Calculated properties

Crystal  Symmetry  System  Functional  Sommerfeld coefficient γ [mJ/(mol K²)]
TaNbSi  Fmmm, no. 69  -  PBEsol+DMFT  3.876
HfRuGe  P-6m2, no. 187  -  PBEsol+DMFT  5.028
Hf3FeRh2  P4/mmm, no. 123  -  PBEsol+DMFT  19.416
Ba2CaCu2Tl2O8  I4/mmm  at 4 GPa  PBEsol+DMFT  4.53
Ba2SrRuSe6  I4/m, no. 87  -  PBEsol+DMFT  29.04
CaNiAgSi2  F222, no. 22  -  PBEsol+DMFT  7.085
Ca2RuO4  Cmce, no. 64  pressure: 8 GPa  PBEsol+DMFT  46.718
Mn4OsGe  Cmmm, no. 65  -  PBEsol+DMFT  62.88